First-principles data

r2SCAN+rVV10 gives Al$_{0.83}$Hf$_{0.17}$O$_{1.001}$N$_{0.389}$ glass (remark: a learned potential made the glass; this method failed its lab check; its conductivities tend to be low) a Allen-Feldman thermal conductivity (100 K) of 0.416 W/(m K), a Allen-Feldman thermal conductivity (150 K) of 0.673 W/(m K), a Allen-Feldman thermal conductivity (200 K) of 0.879 W/(m K), a Allen-Feldman thermal conductivity (250 K) of 1.03 W/(m K), a Allen-Feldman thermal conductivity (400 K) of 1.30 W/(m K) and a Allen-Feldman thermal conductivity (500 K) of 1.38 W/(m K).